When InSbS (Cm) (at 300 K) is calculated with r²SCAN+rVV10, the frequency ω at which the normalized cumulative κ$_L$ of 100 nm grains reaches 50% is 45 cm-1 and the frequency ω at which the normalized cumulative κ$_L$ of 100 nm grains reaches 90% is 85 cm-1.
We ran SevenNet-l3i5 (machine-learned potential) on tetragonal Ti$_3$NbMoGe$_3$ (P4mm) (remark: doubtful: it relaxed to a cell whose proportions differ from the given one's by over 8%) and found that its lowest optical-branch frequency at the BZ center (negative for an imaginary mode) is 66.67 cm-1.